crystal	space group	functional	result
ZnCo2S4	Fd-3m	r2SCAN	unit cell volume (Z = 8) 879.8 Å³; volume per atom 15.71 Å³
NiAs-type STi	-	PBEsol	unit cell volume 57.19 Å³; number of formula units Z 2
BiGaSe	Pnma	r2SCAN+rVV10	unit cell volume 331.8 Å³; number of formula units Z 4; volume per atom 27.65 Å³
CaGe₂O₆Zn	R3	r2SCAN	unit cell volume (hexagonal axes) 354.9 Å³; number of atoms in the cell 30
Cd₂Na₂SnTe₄	C2/m	LDA	unit cell volume (Z = 2) 531.4 Å³; volume per atom 29.52 Å³
Ca3Ag2Ga	Cmmm	PET-MAD-S 1.6 (machine-learned potential)	unit cell volume 295.8 Å³; number of atoms in the cell 12; volume per atom 24.65 Å³
CuFePd₂	I4/mmm	PET-OMat-S (machine-learned potential)	unit cell volume (Z = 2) 110.5 Å³; volume per atom 13.81 Å³
O₄SrTe	P2₁/c	r2SCAN+rVV10	unit cell volume (Z = 4) 361.0 Å³
BaO₆Ru₂	P3̄1m	HSE06	unit cell volume 133.5 Å³; number of formula units Z 1; volume per atom 14.83 Å³
AgMg₂O₈P₂	I4cm	r2SCAN	unit cell volume (52 atoms) 757.6 Å³
InO₃Sb	Pnma	PBEsol	unit cell volume (20 atoms) 266.0 Å³; volume per atom 13.30 Å³
Cu₂GaO₄Sc	P3̄m1	PBEsol	unit cell volume 93.85 Å³; number of atoms in the cell 8; volume per atom 11.73 Å³